monoclinic Au2In2Se3S [C2, monoclinic] by r²SCAN and r²SCAN+rVV10 → maximum Pockels coefficient r_max 8.25 pm/V, largest EO figure of merit n³r 181 pm/V, largest n³r divided by the dielectric constant along the field 12.5 pm/V
rhombohedral GaSb3(PO4)6 [R3, rhombohedral] by r2SCAN meta-GGA → maximum Pockels coefficient r_max 0.20 pm/V, largest EO figure of merit n³r 0.93 pm/V, largest n³r divided by the dielectric constant along the field 0.14 pm/V
wurtzstannite Cu2CdGeS4 by r2SCAN meta-GGA → maximum Pockels coefficient r_max 2.95 pm/V, largest EO figure of merit n³r 67.9 pm/V, largest n³r divided by the dielectric constant along the field 6.35 pm/V
triclinic CuAl3Se5 [P1, triclinic] by r2SCAN meta-GGA → maximum Pockels coefficient r_max 2.34 pm/V, largest EO figure of merit n³r 35.5 pm/V, largest n³r divided by the dielectric constant along the field 4.18 pm/V
CdZnSi2As4 [I-4] by r2SCAN meta-GGA → maximum Pockels coefficient r_max 3.68 pm/V, largest EO figure of merit n³r 140 pm/V, largest n³r divided by the dielectric constant along the field 10.5 pm/V
tetragonal CuBS2 [I-42d, tetragonal] by r2SCAN meta-GGA → maximum Pockels coefficient r_max 0.78 pm/V, largest EO figure of merit n³r 16.9 pm/V, largest n³r divided by the dielectric constant along the field 1.87 pm/V
tetragonal ZnAs2 [I4_122, tetragonal] by r2SCAN meta-GGA → maximum Pockels coefficient r_max 0.21 pm/V, largest EO figure of merit n³r 11.5 pm/V, largest n³r divided by the dielectric constant along the field 0.58 pm/V
orthorhombic TeF4 [P2_12_12_1, orthorhombic] by r²SCAN and r²SCAN+rVV10 → maximum Pockels coefficient r_max 0.98 pm/V, largest EO figure of merit n³r 4.33 pm/V, largest n³r divided by the dielectric constant along the field 0.61 pm/V